DFT results

According to PBE+D3(BJ), In4Te2SeS [P3m1, trigonal] has a unit cell volume of 252.6 Å³ and a number of formula units Z of 1. According to r²SCAN, IrCuAl2 [P4/mmm, tetragonal] has a unit cell volume of 52.68 Å³ and a number of atoms in the cell of 4. According to PET-MAD-S 1.6+D3(BJ) (machine-learned potential), KAgO2 [Cmcm, orthorhombic] (remark: doubtful: it relaxed to a cell whose proportions differ from the given one's by over 8%) has a unit cell volume (Z = 4) of 283.9 Å³ and a volume per atom of 17.75 Å³. According to r²SCAN, Pd2LiCd5 [Cmmm, orthorhombic] has a unit cell volume (Z = 2) of 285.5 Å³.